Calculated properties

Compound & Symmetry & Theory & Result \\
\hline
CuAu-ordered CuInS$_{2}$ & P$\bar{4}$m2 & OFR2 & unit cell volume 83.74 Å³; number of atoms in the cell 4 \\
NaHO & P4/nmm & r2SCAN+D3(BJ) & unit cell volume (Z = 2) 58.47 Å³ \\
CsSb$_{4}$O$_{6}$I & P6/mmm & r2SCAN+rVV10 & unit cell volume 277.7 Å³; number of formula units Z 1 \\
HfGeSi2O8 & Immm & r²SCAN & unit cell volume (24 atoms) 225.1 Å³ \\
WAlSe4 & Cmmm & SCAN & volume of the conventional unit cell (12 atoms) 266.6 Å³ \\
TiW4 & Fmmm & GGA-PBEsol & cell volume (Z = 4) 313.8 Å³; volume per atom 15.69 Å³ \\
KB$_{6}$ & Pm$\bar{3}$m & RPBE & unit cell volume (7 atoms) 77.21 Å³ \\
SrAu$_{2}$Te$_{2}$ & P$\bar{3}$m1 & r2SCAN+rVV10 & conventional cell volume 147.2 Å³; number of atoms in the cell 5; volume per atom 29.43 Å³ \\